Computed values

According to PBEsol, Ta2MnFeIr2Al2 (P-4m2) (remark: another spin order may be lower) has a total magnetic moment of 0.96 μB per formula unit.
According to r²SCAN, ZrTiSi (I4/mmm, #139) has a total magnetic moment of 0.00 μB per formula unit.
At the optB86b-vdW level, BaMn2As2 (I4/mmm) (remark: in its own antiferromagnetic order) shows a total magnetic moment of 0.00 μB per formula unit.
According to r²SCAN+U, K2USbO6 (Fm-3m, #225) has a total magnetic moment of 0.00 μB per formula unit.
According to r²SCAN, Eu3B8O16 (P-1, #2) has a total magnetic moment of 19.00 μB per formula unit.
According to HSE06+D3, Ba4ZnScRuMoO12 (Pmmn) has a total magnetic moment of 0.00 μB per formula unit.
At the r²SCAN level, inverse spinel LiAl5O8 shows a total magnetic moment of 0.00 μB per formula unit.
According to HSE06+D3, Li2SnSiS4 (I-42m) has a total magnetic moment of 0.00 μB per formula unit.
According to PBEsol, FePt5 (C2/m, #12) has a total magnetic moment of 4.48 μB per formula unit.
At the r²SCAN level, CdCr3Mn4O12 (R-3, #148) (remark: another spin order may be lower) shows a total magnetic moment of 24.0 μB per formula unit.
At the PBE level, Rb4NiAu6Si2 (R-3m, #166) shows a total magnetic moment of 0.00 μB per formula unit.
At the r²SCAN level, Li3CaSiN3 (P-1) shows a total magnetic moment of 0.00 μB per formula unit.
According to r²SCAN, Mn2RhGe (P4/mmm, #123) (remark: other calculations of this phase find no net moment) has a total magnetic moment of 7.61 μB per formula unit.
According to HSE06, LiBO2 (lithium metaborate) (P2_1, #4) has a total magnetic moment of 0.00 μB per formula unit.
At the r²SCAN+rVV10 level, realgar (tetraarsenic tetrasulfide) (P2_1/c, #14) shows a total magnetic moment of 0.00 μB per formula unit.
According to r²SCAN, EuLuSi4N7 (P6_3mc, #186) has a total magnetic moment of 7.00 μB per formula unit.
At the PBEsol level, O3-potassium chromium disulfide shows a total magnetic moment of 3.0 μB per formula unit.
At the r²SCAN level, Ga2WN4 (Fd-3m) shows a total magnetic moment of 0.00 μB per formula unit.
According to r²SCAN+D4, Ge16IF31 (P1, #1) has a total magnetic moment of 0.00 μB per formula unit.
At the r²SCAN level, Ca4RuMnO8 (P4/mmm, #123) (remark: another spin order may be lower) shows a total magnetic moment of 4.51 μB per formula unit.
According to r²SCAN, Ta2B9 (P-62m, #189) has a total magnetic moment of 0.00 μB per formula unit.
At the r²SCAN+rVV10 level, AcCuBi2 (I4/mmm, #139) shows a total magnetic moment of 0.00 μB per formula unit.
At the r²SCAN+rVV10 level, Zn2(BO3)(OH) (P21) shows a total magnetic moment of 0.00 μB per formula unit.
According to r²SCAN+rVV10, KGe5P7 (P2/m, #10) has a total magnetic moment of 0.00 μB per formula unit.
According to r²SCAN, Ti2CS (P6_3/mmc, #194) has a total magnetic moment of 0.00 μB per formula unit.
According to HSE06, CsLiTe (P4/nmm, #129) has a total magnetic moment of 0.00 μB per formula unit.
At the r²SCAN level, ScTiN (Pmc21) shows a total magnetic moment of 0.00 μB per formula unit.
According to PBE+U, BaFeSiO4 (Pnma) has a total magnetic moment of 0.00 μB per formula unit.
At the r²SCAN+U level, Li5Mn11O24 (C2/m) (remark: the magnetic order is undecided) shows a total magnetic moment of 26.0 μB per formula unit.
At the r²SCAN+rVV10 level, Li10ZnGeSi4Te4Se12 (C2, #5) shows a total magnetic moment of 0.00 μB per formula unit.
At the r²SCAN+rVV10 level, AgV4S8 (Pm, #6) shows a total magnetic moment of 0.00 μB per formula unit.
According to r²SCAN, BaRh2B2 (I4/mmm, #139) has a total magnetic moment of 0.00 μB per formula unit.